Calculated properties

Rb₄CdNp₃O₁₂ in No. 229 by r2SCAN shifted to the HSE06 gap -> onset of direct absorption at 10 per μm 4.25 eV, direct absorption at 589 nm 0.00 per μm, efficiency of an ideal solar cell 0.5 μm thick by direct absorption 0.0 %
CaTeF₆ in No. 225 by r2SCAN shifted to the HSE06 gap -> onset of direct absorption at 10 per μm 5.85 eV, direct absorption at 589 nm 0.00 per μm, efficiency of an ideal solar cell 0.5 μm thick by direct absorption 0.0 %
Cs₂UBr₆ in No. 225 by r2SCAN+U shifted to the HSE06 gap -> onset of direct absorption at 10 per μm 5.15 eV, direct absorption at 589 nm 0.00 per μm, efficiency of an ideal solar cell 0.5 μm thick by direct absorption 0.9 %
LiMn₂O₂(SO₄)₂ in No. 1 by r2SCAN+U shifted to the HSE06 gap -> onset of direct absorption at 10 per μm 1.65 eV
He₂CaZrF₆ in No. 225 by r2SCAN shifted to the HSE06 gap -> onset of direct absorption at 10 per μm 9.72 eV, direct absorption at 589 nm 0.00 per μm, efficiency of an ideal solar cell 0.5 μm thick by direct absorption 0.0 %
CrF3 in Pm-3m by r2SCAN+U shifted to the HSE06 gap -> onset of direct absorption at 10 per μm 6.85 eV, direct absorption at 589 nm 0.00 per μm, efficiency of an ideal solar cell 0.5 μm thick by direct absorption 0.0 %
K₄CaU₃O₁₂ in No. 229 by r2SCAN shifted to the HSE06 gap with spin–orbit coupling -> onset of direct absorption at 10 per μm 4.33 eV, direct absorption at 589 nm 0.00 per μm, efficiency of an ideal solar cell 0.5 μm thick by direct absorption 0.9 %
Ag₃Br₂Cl₃ in No. 8 by r2SCAN+rVV10 shifted to the HSE06 gap -> onset of direct absorption at 10 per μm 0.49 eV, direct absorption at 589 nm 32 per μm, efficiency of an ideal solar cell 0.5 μm thick by direct absorption 8.9 %
C26H20N2S6 in P-1 by r2SCAN+rVV10 shifted to the HSE06 gap -> onset of direct absorption at 10 per μm 1.76 eV, direct absorption at 589 nm 24 per μm, efficiency of an ideal solar cell 0.5 μm thick by direct absorption 21.8 %
Zn₄P₆N₁₂S in No. 217 by r2SCAN shifted to the HSE06 gap -> onset of direct absorption at 10 per μm 6.36 eV, direct absorption at 589 nm 0.00 per μm, efficiency of an ideal solar cell 0.5 μm thick by direct absorption 0.0 %
K₃CeCd₂O₆ in No. 12 by r2SCAN shifted to the HSE06 gap -> onset of direct absorption at 10 per μm 0.74 eV, efficiency of an ideal solar cell 0.5 μm thick by direct absorption 23.4 %
Ag₃PdF₆ in No. 69 by r2SCAN shifted to the HSE06 gap -> onset of direct absorption at 10 per μm 1.96 eV, efficiency of an ideal solar cell 0.5 μm thick by direct absorption 22.7 %
Cs₂ThBr₆ in No. 225 by r2SCAN+rVV10 shifted to the HSE06 gap -> onset of direct absorption at 10 per μm 5.55 eV, direct absorption at 589 nm 0.00 per μm, efficiency of an ideal solar cell 0.5 μm thick by direct absorption 0.0 %